{"formula": "amorphous As0.39Te0.34S0.27", "xc": "r²SCAN with HSE06's shift", "remark": "a learned potential made the glass", "n(1550 nm)": 3.569}